Calculated properties

Task: estimate the DFT-PBEsol result for cubic Rb2HgF6 in No. 225.
Answer: volume of the unit cell (Z = 4) 644.5 Å³

Q: What does r2SCANh give for monoclinic GaAl2Sb3 in No. 9?
A: The volume of the unit cell is 697.0 Å³ and the number of atoms in the cell is 24.

Task: estimate the PET-OMAD-S (machine-learned potential) result for Sc3GeTe2 in P-3m1.
Answer: volume of the unit cell (6 atoms) 139.1 Å³ and volume per atom 23.18 Å³

Q: What does DFT-r2SCAN give for orthorhombic Li2HgO2 in No. 25?
A: The volume of the unit cell (Z = 4) is 266.4 Å³.